First-principles data

compound; symmetry; theory; result
mercury sulfide; R3m; Stillinger-Weber (force field); conventional cell volume (hexagonal axes, 36 atoms) 904.5 Å³
Pt2AgB; R3m; r2SCAN; "conventional cell volume (hexagonal axes) 172.5 Å³; number of formula units Z 3"
SrCdO2; P4/mmm; MACE-MPA-0 (machine-learned potential); conventional cell volume (4 atoms) 62.30 Å³
BaSr2SnO; P4/mmm; PBEsol; "conventional cell volume 141.1 Å³; number of atoms in the cell 5; volume per atom 28.22 Å³"